| Compound | Symmetry | Case | Functional | Result |
|---|---|---|---|---|
| Cd$_4$Hf$_3$SnO$_{12}$ | P$\bar{1}$ | - | r2SCAN | median energy of the optical transitions 8.493 eV |
| HfTiGe$_2$O$_8$ | I$\bar{4}$ | under biaxial strain of -1.6% in the (001) plane | PBEsol | median energy of the optical transitions 7.416 eV; energy relative to the unstrained cell 8.419 meV/atom; mean in-plane stress, positive in tension -8.402 GPa |